First-principles data

According to PBEsol, In2NP in R3m has a conventional cell volume (hexagonal axes) of 240.8 Å³, a number of formula units Z of 3 and a volume per atom of 20.07 Å³.
At the PBEsol level, Mg3CdO4 in Cmmm shows a unit-cell volume of 166.0 Å³ and a number of formula units Z of 2.